Calculated properties

HSE06 run on InAlTeO6 [P-31c, No. 163] finished: theoretical band gap = 3.9 eV
r2SCAN run on ordered Rh5Sn0.5Ge2.5 [Pm, No. 6], +3% biaxial strain in the (001) plane finished: lattice constant a = 5.703 Å, lattice constant b = 4.114 Å, lattice constant c = 10.08 Å, density = 10.61 g/cm³, mean distance to the nearest neighbour = 2.451 Å, shortest distance from Sn to its first shell of neighbours = 2.661 Å
r2SCAN+rVV10 run on NaPb2LaBr8 (sodium lead lanthanum bromide) [P2/m, No. 10] finished: hole mass (at 14° from the normal to the ab plane) = 0.73 m_e, hole mass (at 14° from a) = 1.7 m_e, hole mass (along b) = 13 m_e
r2SCAN run on intermetallic LaRh5 [Imma, No. 74] finished: interband ε2 (3 eV) = 15, interband ε2 (5 eV) = 7.9
r2SCAN run on BiGaRuO6 [P42nm] finished: vibrational free energy (50 K) = 67 meV/atom, vibrational free energy (100 K) = 66 meV/atom, vibrational free energy (200 K) = 57 meV/atom, vibrational free energy (298 K) = 42 meV/atom, vibrational free energy (600 K) = -42 meV/atom, vibrational free energy (1000 K) = -208 meV/atom
r2SCAN+U run on K3MgNp2O9 (potassium magnesium neptunium oxide) [P3m1, No. 156] finished: volume = 14 Å³/atom
HSE06 with spin–orbit coupling run on ZnGe2F6 [C2/c], holes finished: highest power factor over relaxation time (300 K) = 6.8 ×10¹⁰ W/(m K² s), highest power factor over relaxation time (600 K) = 14 ×10¹⁰ W/(m K² s), highest power factor over relaxation time (900 K) = 19 ×10¹⁰ W/(m K² s)
r2SCAN run on intermetallic Mg2Au5Ga [Pbam, No. 55] finished: formation energy = -0.4 eV/atom
r2SCAN+rVV10 with HSE06 band edges run on ordered Mg0.5Cd0.5Te [Cm, No. 8] finished: p type limit above valence band = 0.10 eV, n type limit below conduction band = 0.05 eV
PBEsol run on BiMoN3 [Cmcm], on the lattice of YMoN3 finished: theoretical band gap = 0.2 eV
r2SCAN run on intermetallic HfAuAgZn [Imm2, No. 44] finished: volume = 17 Å³/atom
HSE06 run on Cu3Se2S [Cc, No. 9] finished: theoretical band gap = 0.0 eV
r2SCAN run on fergusonite lanthanum niobate [C2/c, No. 15] finished: mean distance from the La site to its 8 nearest neighbours = 2.508 Å
HSE06 run on (001)-oriented double perovskite strontium copper tellurate surface, outermost layer a half layer of Sr, subsurface O, from the bulk band edges finished: surface electron affinity = 1.0 eV
r2SCAN+rVV10 run on C7H14Cl2O3 [Pmn21] finished: mean Bader basin volume (C) = 7.9 Å³, mean Bader basin volume (H) = 6.4 Å³, mean Bader basin volume (O) = 13.5 Å³, mean Bader basin volume (Cl) = 31.0 Å³
r2SCAN+D3(BJ)-ATM+SOC run on C4H20B4Br2N2O6 [P-1, No. 2], at 3 GPa finished: theoretical band gap = 4.0 eV
r2SCAN run on Pd3V2S8 (palladium vanadium sulfide) [Pbam, No. 55] finished: mean Bader charge (Pd) = 0.35 e, mean Bader charge (V) = 1.58 e, mean Bader charge (S) = -0.53 e
r2SCAN run on Cu2O(SO4) [C2/m], (10-1) surface, ending in O over O and Cu, from the bulk band edges finished: surface ionization energy = 7.2 eV
r2SCAN+rVV10 run on RbRuCl6 (rubidium ruthenium chloride) [R-3m, No. 166] finished: theoretical least direct gap = 0.80 eV
r2SCAN+U run on MnPdIrO6 [P-31c] finished: mean Bader basin volume (Mn) = 8.9 Å³, mean Bader basin volume (Pd) = 10.7 Å³, mean Bader basin volume (Ir) = 10.8 Å³, mean Bader basin volume (O) = 11.2 Å³
r2SCAN run on intermetallic Mg2Ni3Al9 [C2/c, No. 15] finished: bulk modulus = 108 GPa
r2SCAN run on Hf3ZrMn8 [R3m] finished: mean Bader basin volume (Hf) = 15.8 Å³, mean Bader basin volume (Zr) = 15.3 Å³, mean Bader basin volume (Mn) = 16.1 Å³
r2SCAN run on MgGaRhO4 [Imma], at 300 K finished: lattice thermal conductivity (a) = 50 W/(m K), lattice thermal conductivity (b) = 62 W/(m K), lattice thermal conductivity (c) = 44 W/(m K)
r2SCAN+rVV10 with HSE06 band edges run on AgP15 (silver phosphide) [P-1, No. 2], C_P, site 2i at 0.12 0.65 0.64 finished: zero phonon line (electron capture at charge 0) = 1.04 eV, relaxation energy (electron capture at charge 0) = 0.16 eV, mean phonon energy (electron capture at charge 0) = 34 meV, lower bound on the Huang Rhys factor (electron capture at charge 0) = 4.7, classical barrier to nonradiative capture (electron capture at charge 0) = 1.22 eV, emission peak if radiative (electron capture at charge 0) = 0.88 eV